Computed values

| compound | symmetry | theory | result |
|---|---|---|---|
| orthorhombic Y2Sc3In4 | Pnma, orthorhombic | r²SCAN | principal EFG component Vzz at the Y site 2.18 ×10²¹ V/m²; EFG asymmetry (Y) 0.91 |
| RbAgTcCl6 | P-31c | r2SCAN+rVV10 | principal EFG component Vzz at the Tc site -0.156 ×10²¹ V/m²; EFG asymmetry (Tc) 0.05; size of the Tc NMR quadrupolar coupling CQ 0.487 MHz; highest nuclear quadrupole resonance frequency of technetium 0.081 MHz; principal EFG component Vzz at the Cl site 14.4 ×10²¹ V/m²; EFG asymmetry (Cl) 0.31 |